First-principles data

Task: estimate the r2SCAN+SOC result for TaMnRu$_2$ [P4/mmm, #123].
Answer: magnetic anisotropy constant 0.90 MJ/m³